Sn$_{2}$PbRb$_{2}$Se$_{4}$ [C2/m, #12]
functional: PBEsol
unit cell volume: 571.6 Å³
number of atoms in the cell: 18
volume per atom: 31.76 Å³

Si$_{2}$GeSn [P3m1, #156]
functional: PET-MAD-S 1.6 (machine-learned potential)
unit cell volume: 96.63 Å³
number of formula units Z: 1